Simulation summary

Compound; Symmetry; Functional; Result
orthorhombic Bi3Pb3Ce2; Pmmm; r²SCAN+rVV10; "energy above hull 36 meV/atom; cohesive energy 3.74 eV/atom; states at Fermi level 0.73 per eV per atom; unenhanced Sommerfeld coefficient 13.76 mJ/(mol K²); density 10.66 g/cm³; formation energy with spin-orbit coupling -0.550 eV/atom"
triclinic AmV2P4O14; P-1; r²SCAN+U; "energy above hull 20 meV/atom; states at Fermi level 0.29 per eV per atom; unenhanced Sommerfeld coefficient 14.3 mJ/(mol K²); density 4.47 g/cm³; formation energy with spin-orbit coupling -2.649 eV/atom"
hexagonal SnAl3Ga2Ca5; P-6m2; r2SCAN; "energy above hull 1 meV/atom; cohesive energy 3.28 eV/atom; states at Fermi level 0.38 per eV per atom; unenhanced Sommerfeld coefficient 9.8 mJ/(mol K²); density 3.32 g/cm³; formation energy with spin-orbit coupling -0.541 eV/atom"
Sr4CaAl9; R-3m; r2SCAN; "energy above hull 28 meV/atom; cohesive energy 3.25 eV/atom; states at Fermi level 0.43 per eV per atom; unenhanced Sommerfeld coefficient 14.3 mJ/(mol K²); density 3.02 g/cm³"